Compound, Space group, Case, Functional, Remark, Result
Cr2SiMoC4, No. 156, on the lattice of Ti2SiMoC4, mBEEF, -, calculated bandgap 0.00 eV
Pd3AuBi8, R-3, -, r²SCAN+rVV10, -, DOS at E_F 0.39 per eV per atom
Ca2Pt2GaSn3, Cm, -, GGA-PBEsol, -, shortest interatomic distance 2.624 Å
C11H14N2O, No. 15, -, r²SCAN+rVV10, -, energy above the convex hull 181 meV/atom; cohesive energy (E_coh) 4.75 eV atom⁻¹; D_calc 1.27 g/cm³
VGaF6, No. 148, +1.5% biaxial strain in the (0001) plane, HSE12s, without LO-TO splitting, highest-frequency Γ mode without LO–TO splitting 694 1/cm
HfMn2Ga5, No. 139, spins ferromagnetic, r²SCAN, -, average DOS within approximately ±0.4 eV of the Fermi level 0.348 states/eV per atom; spin polarization near the Fermi level -15.62 %; max. atomic spin moment m_s 3.299 Bohr magnetons
VWP2, Pmc21, -, N12, -, atomic volume 13.2 Å³ per atom
PdS2, No. 12, at 300 K, r²SCAN+rVV10, -, third-order force as a percentage of the second-order force for classical thermal displacements 19; percentage contribution of four-phonon processes to the scattering of heat-carrying phonons 11; 100 × κ_C/(κ_P + κ_C) 1
CaV2Ir2, No. 139, -, r²SCAN, "The state that began with all its spins parallel has lost its moments, and lies 22 meV per spin above this order in r2SCAN, which is far less than parallel spins do in the model. So its spins don't follow the model, and none of these values can be relied on", mean-field ordering temperature 711 K; energy width of the spin-wave spectrum 556 meV
Ba2RhRuO6, No. 12, -, r²SCAN, -, ΔE_f -1.93 eV atom⁻¹
CdSiP2 chalcopyrite, -, antisite P on the Cd sublattice (P_Cd), r²SCAN with HSE06 band edges, -, "zero-phonon line for hole capture in charge state 0 1.02 eV; relaxation energy E_rel (hole capture, initial charge 0) 0.37 eV; average vibrational quantum for hole capture by a center of charge 0 25 meV; Huang–Rhys factor (lower bound) for hole capture in the 0 charge state 15.1; classical hole capture barrier (q = 0) 0.28 eV; PL peak position for radiative hole capture by the 0 charge state 0.64 eV"
ScZrSe3, No. 12, -, r²SCAN, -, "Drude plasma frequency 3.20 eV; root-mean-square Fermi velocity 4.96 ×10⁵ m/s; ρ_0λ product 24.2 ×10⁻¹⁶ Ω m²; ω_p,min 2.43 eV; maximum plasma frequency 3.90 eV; best-axis ρλ 16.0 ×10⁻¹⁶ Ω m²"
"Y0.5La0.5ScO3/Ba0.5Sr0.5Zr0.5Ge0.5O3 heterojunction, (001) orientation, at the in-plane lattice constant of Y0.5La0.5ScO3", -, -, a dielectric-dependent hybrid + SOC, -, valence band offset E_v(Y0.5La0.5ScO3) − E_v(Ba0.5Sr0.5Zr0.5Ge0.5O3) 0.354 eV; calculated band gap of Y0.5La0.5ScO3 6.313 eV; calculated band gap of Ba0.5Sr0.5Zr0.5Ge0.5O3 6.352 eV
cuprite Cu2O (110) grown on skutterudite IrAs3 (110), -, -, r²SCAN+rVV10 with HSE06 band edges, -, valence band offset E_v(Cu2O) − E_v(IrAs3) -1.27 eV; conduction band offset E_c(Cu2O) − E_c(IrAs3) -0.05 eV
CaZrF6, C2/m, -, r²SCAN, -, lowest zone-center optical phonon frequency (negative if imaginary) 17.00 1/cm; average high-frequency dielectric constant 1.898; polarization-averaged long-wavelength refractive index 1.378
ScFe2BC, No. 63, -, r²SCAN + SOC, -, m_orb(Fe) for M ∥ b 0.046 Bohr magnetons
ErCoGa5, No. 123, -, r²SCAN, -, unscreened free-electron (Drude) plasma energy 4.83 eV; lowest of the three principal unscreened plasma energies 3.70 eV; lowest plasmon energy 14.99 eV; solar absorptance α_s (opaque) 41 %; daylight transmittance of a 10 nm film 16 %; bandwidth of hyperbolic dispersion 0.00 eV
Li2TlPdBr6, No. 2, -, HSE, -, calculated bandgap 1.11 eV
AlGaAs2 (001) with an Y3Ge5 overlayer, -, -, r²SCAN, -, interfacial energy γ -0.15 J m-2
Mg2MnPd3, No. 12, -, r²SCAN, -, "Drude plasma frequency 4.19 eV; root-mean-square Fermi velocity 5.93 ×10⁵ m/s; ρ_0λ product 18.2 ×10⁻¹⁶ Ω m²; ω_p,min 3.72 eV; maximum plasma frequency 4.68 eV; best-axis ρλ 15.2 ×10⁻¹⁶ Ω m²"
HfZrCu2, No. 99, -, GGA-PBEsol, -, average DOS within approximately ±0.2 eV of the Fermi level 0.559 states/eV per atom; mean Fermi velocity ⟨v_F⟩ 4.961 10⁵ m/s
RbMgZnCl5, No. 15, -, r²SCAN+rVV10, -, atomic volume 25.9 Å³ per atom
TlPd3O4, No. 225, -, r²SCAN shifted to the HSE06 gap, -, refractive index extrapolated to infinite wavelength 2.95; ε_∞ 8.71; n(589 nm) 3.32; direct optical absorption onset E_onset at 1 μm⁻¹ 2.74 eV; calculated onset energy in excess of the band gap E_g 0.09 eV; direct optical absorption onset E_onset at 10 μm⁻¹ 2.75 eV
TiFeB2, No. 38, -, SevenNet-l3i5 (machine-learned potential), -, lowest zone-center optical phonon frequency (negative if imaginary) 204.2 1/cm
PtZnIn4, No. 123, -, r²SCAN, -, "L* 87; CIELAB a* -2; b* coordinate in CIELAB colour space -3; CIE 1976 a,b chroma 4"
Lu6CoO12, No. 148, -, HSE, -, average DOS within approximately ±0.4 eV of the Fermi level 0.174 states/eV per atom; spin polarization near the Fermi level -88.82 %
Pr2PtO4, Cmce, -, r²SCAN, 4f levels left out, calculated bandgap 0.88 eV
Ho4Ga2AlSi2, No. 38, -, r²SCAN, -, D_calc 7.64 g/cm³; E_hull (compound itself excluded from the hull) 19 meV/atom; D(E_F) 0.46 per eV per atom
CoNb4S8, No. 194, "(0001) surface plane, Co-terminated, with 4 S beneath and, on the other side, terminated by 4 S, with 4 Nb beneath", r²SCAN, -, mean specific surface energy 0.49 J m-2; average isotropic surface stress (positive = tensile) -0.2 N/m
Nb2Ir3Co3, No. 187, -, PET-OMat-S (machine-learned potential), without LO-TO splitting, highest-frequency Γ mode without LO–TO splitting 232 1/cm
MnAlSi, No. 107, "(110) surface plane, 8.5 Å film", optPBE-vdW, -, net magnetization 0.33 μB/atom
KV3Sb5, P6/mmm, -, r²SCAN+rVV10, -, closest V–Sb contact distance 2.72 Å; shortest V–V distance 2.72 Å; closest K–Sb contact distance 3.85 Å